Calculated properties

With DFT-r2SCAN, we obtain for the 121Sb Mössbauer spectrum of Ca2InSbO6 (C2/m) a Sb isomer shift δ (vs. InSb) of 8.43 mm/s, a quadrupole coupling eQV_zz at the Sb site of 0.48 mm/s, a main component Vzz of the EFG tensor at Sb of -1.10 ×10²¹ V/m² and an asymmetry parameter η of the Sb EFG tensor of 0.72.